DFT results

[DFT-r2SCAN] BiIn2SbO8 (space group Cmmm, no. 65): vibrational free energy (50 K) = 65 meV/atom, vibrational free energy (100 K) = 64 meV/atom, vibrational free energy (200 K) = 54 meV/atom, vibrational free energy (298 K) = 37 meV/atom, vibrational free energy (600 K) = -51 meV/atom, vibrational free energy (1000 K) = -224 meV/atom
[DFT-r2SCAN] NiMnNp2S5 (space group Cmc21, no. 36): net magnetic moment = 1.22 μB per atom